Calculated properties

With PET-OMat-S+D3(BJ) (machine-learned potential), we obtain for ZrHfGe2Si2N8 (Pm, monoclinic) a cell volume V (14 atoms) of 183.3 Å³.